DFT results

[r2SCAN+D3(BJ)] AuCl (I4/mmm): unit cell volume (8 atoms) = 169.3 Å³
[DFT (PBEsol)] Hf₂Ti₆SiGe₃ (No. 5): unit cell volume = 394.0 Å³, number of formula units Z = 2, volume per atom = 16.42 Å³
[HSEsol] Li₂Cd₂W₂O₉ (lithium cadmium tungsten oxide) (No. 165): volume of the unit cell = 361.5 Å³, number of atoms in the cell = 30
[r2SCAN+rVV10] Sn₃O₅Te (No. 31): unit cell volume (18 atoms) = 272.9 Å³, volume per atom = 15.16 Å³
[HSE06+D3] C₄H₃FeO₄P (No. 9): unit-cell volume (Z = 4) = 724.1 Å³
[DFT (PBEsol)] HfSi₂N₄ (No. 122): conventional cell volume (Z = 4) = 290.3 Å³, volume per atom = 10.37 Å³
[SevenNet-l3i5 (machine-learned potential)] Mg₂ZrTiPd₄Bi₄ (No. 82): volume of the conventional unit cell (24 atoms) = 549.4 Å³, volume per atom = 22.89 Å³
[DFT (PBEsol)] Hf₂N₂Se (No. 194): unit cell volume (Z = 2) = 145.6 Å³, volume per atom = 14.56 Å³
[r2SCAN+rVV10] Mg-Tl compound Mg₇Tl₅ (No. 12): unit-cell volume = 570.0 Å³, number of atoms in the cell = 24
[r2SCAN meta-GGA] Zr4FePd (P4/mmm): volume of the conventional unit cell (Z = 1) = 115.9 Å³
[r2SCAN meta-GGA] PbAl₂S₃ (lead aluminum sulfide) (No. 164): volume of the unit cell (24 atoms) = 551.3 Å³
[r2SCAN meta-GGA] CaZn2N2 (P-3m1): volume of the conventional unit cell = 61.25 Å³, number of formula units Z = 1
[r2SCAN meta-GGA] ScOCl (R-3m): cell volume V (hexagonal axes) = 303.7 Å³, number of atoms in the cell = 18, volume per atom = 16.87 Å³
[HSE06 hybrid DFT] K₂Mg₂Se₂S (No. 119): unit cell volume (Z = 2) = 377.2 Å³
[r2SCAN meta-GGA] Al4PN2Sb (Pm): cell volume V (Z = 1) = 124.3 Å³, volume per atom = 15.53 Å³
[r2SCAN meta-GGA] Ba-Ir-In compound BaIr₂In₅ (No. 71): unit cell volume = 390.2 Å³, number of formula units Z = 2, volume per atom = 24.39 Å³